{"formula": "Sc4V2O9", "sg": "P-3c1", "xc": "r2SCAN+U", "minimum optical vibrational frequency [cm-1]": 72}